Simulation summary

MACE-MPA-0+D3(BJ) (machine-learned potential) predicts that K2NaTaO8 [I-42m] (remark: doubtful: it relaxed to a cell whose proportions differ from the given one's by over 8%) has a wavenumber of the lowest-lying optical phonon at the Brillouin zone centre (negative if imaginary) of 66.78 cm⁻¹.
HSE06 gives Zr2V3Mn [R-3m] a wavenumber of the lowest-lying optical phonon at the Brillouin zone centre (negative if imaginary) of 168.9 cm⁻¹.
PBEsol gives AgCu2Al3 [P-3m1] a wavenumber of the lowest-lying optical phonon at the Brillouin zone centre (negative if imaginary) of 73.06 cm⁻¹.
PET-OMAD-S (machine-learned potential) predicts that Pb2Se3S [Fmm2] has a wavenumber of the lowest-lying optical phonon at the Brillouin zone centre (negative if imaginary) of -52.91 cm⁻¹.
HSE06 predicts that ZrRhPdAg [Pmmm] has a wavenumber of the lowest-lying optical phonon at the Brillouin zone centre (negative if imaginary) of 117.0 cm⁻¹.
PET-OMat-S (machine-learned potential) predicts that SrMg4Sc [F-43m] (+2.4% strain along the [110] axis, no transverse cell relaxation) has a wavenumber of the lowest-lying optical phonon at the Brillouin zone centre (negative if imaginary) of 102.5 cm⁻¹.
r²SCAN gives Ru4Cu3NiP4 [P-43m] (in the unit cell of Ru4NiPd3P4) a wavenumber of the lowest-lying optical phonon at the Brillouin zone centre (negative if imaginary) of 89.26 cm⁻¹.
HSE06 predicts that FrK3Br4 [Cmmm] has a wavenumber of the lowest-lying optical phonon at the Brillouin zone centre (negative if imaginary) of 32.47 cm⁻¹.